DFT results

- MgAlBr6 in Fm-3m, No. 225: r²SCAN-L volume of the conventional unit cell 1066 Å³, number of atoms in the cell 32
- Hf5CAs4 in R-3m, No. 166: PBE volume of the conventional unit cell (hexagonal axes, Z = 3) 549.1 Å³, volume per atom 18.30 Å³
- NaSnPO5 in C2/c, No. 15: HSE06 volume of the conventional unit cell 386.5 Å³, number of atoms in the cell 32, volume per atom 12.08 Å³
- Mn7F16 in R-3: r²SCAN+U volume of the conventional unit cell (hexagonal axes, Z = 3) 941.2 Å³, volume per atom 13.64 Å³
- MnBr2 in I-42d: r²SCAN+U volume of the conventional unit cell (12 atoms) 397.4 Å³, volume per atom 33.12 Å³
- TiRuFe2O6 in R3, No. 146: PET-OMat-S (machine-learned potential) volume of the conventional unit cell (hexagonal axes) 321.5 Å³, number of formula units Z 3
- Ca2NiTiO6 in C2/m: r2SCAN volume of the conventional unit cell (20 atoms) 209.6 Å³
- Cs7K2Ag3As2I6 in R-3m, No. 166: r²SCAN+rVV10 volume of the conventional unit cell (hexagonal axes, 60 atoms) 2458 Å³
- ZnAg in I4_1/amd, No. 141: r²SCAN+SOC volume of the conventional unit cell 124.7 Å³, number of formula units Z 4
- AgScO2 in P63/mmc: HSE06 volume of the conventional unit cell (Z = 2) 111.4 Å³
- YFCl2 in P6_3/mmc, No. 194: rVV10 volume of the conventional unit cell 170.7 Å³, number of formula units Z 2
- UTiBr6 in C2/m, No. 12: r²SCAN+U+rVV10 volume of the conventional unit cell (Z = 2) 501.0 Å³
- Be11CP6 in R3, No. 146: r²SCAN+rVV10 volume of the conventional unit cell (hexagonal axes, 54 atoms) 641.0 Å³, volume per atom 11.87 Å³
- LiPtGa2 in Fm-3m, No. 225: PBE volume of the conventional unit cell (16 atoms) 236.7 Å³
- Sr2IrNi2 in Immm, No. 71: r2SCAN volume of the conventional unit cell (Z = 2) 208.4 Å³
- Sr2CuO2Br in R-3m, No. 166: r2SCAN volume of the conventional unit cell (hexagonal axes, 18 atoms) 400.3 Å³